{"compound": "CsMnHfAsS2", "space_group": "Cmcm, orthorhombic", "method": "r2SCAN+rVV10", "unit-cell volume (24 atoms) [Å³]": 610.8}
{"compound": "GaB2As3", "space_group": "P3m1, trigonal", "method": "r²SCAN", "unit-cell volume [Å³]": 199.4, "number of formula units Z": 2}
{"compound": "Zr3PdZn2", "space_group": "P4/mmm", "method": "PET-OMat-S (machine-learned potential)", "unit-cell volume [Å³]": 112.0, "number of formula units Z": 1}
{"compound": "NbPt7", "space_group": "C2/m, monoclinic", "method": "r²SCAN", "unit-cell volume [Å³]": 247.5, "number of formula units Z": 2, "volume per atom [Å³]": 15.47}